Calculated properties

At the r2SCAN level, Gd₃Pt (space group Pnma) shows a mean Bader basin volume (Gd) of 26.6 Å³ and a mean Bader basin volume (Pt) of 35.7 Å³. At the r2SCAN level, Hf2TiC3 (space group P-3m1) shows a mean phonon frequency (Hf) of 165 cm-1, a mean phonon frequency (Ti) of 273 cm-1 and a mean phonon frequency (C) of 568 cm-1. According to r²SCAN+rVV10, Ca₂YSe₃ (space group P-3m1) has a mean Bader charge (Ca) of 1.46 e, a mean Bader charge (Y) of 1.76 e and a mean Bader charge (Se) of -1.56 e. According to PBEsol, Ba2FeTaO6 (space group P4/mmm) (+0.8% biaxial strain in the (001) plane) (remark: not the ground state) has a volume of 13.2 Å³/atom.